Calculated properties

crystal  theory  interfacial work of separation [J/m2]  minimum atom–atom distance between film and substrate [Å]  contact potential difference Φ(BaPd) − Φ(PtSi) [eV]
orthorhombic BaPd(010)/orthorhombic PtSi(011)  r²SCAN+rVV10  1.93  2.33  -2.90